Crystal & Space group & Functional & Remark & Result \\
\hline
Pd3Cu & I4/mmm & r²SCAN & - & cell volume V 113.2 Å³; number of formula units Z 2 \\
Pu$_4$LuCo$_3$ & I4/mcm & GGA-PBEsol & doubtful & unit cell volume 596.0 Å³; number of formula units Z 4 \\
InAlS$_3$ & P6$_1$ & HSE & - & volume of the unit cell (Z = 6) 720.6 Å³ \\
KCeCu$_2$F$_8$ & I422 & r²SCAN+U & - & unit cell volume 346.8 Å³; number of atoms in the cell 24 \\